First-principles data

(111) orthorhombic Cr3Pd13 surface (No. 38) / r2SCAN meta-GGA (remark: on the CrPd3 side of (111), with the saddle 0.77 eV below the gas) / barrier to splitting gaseous H2S in r2SCAN 0.00 eV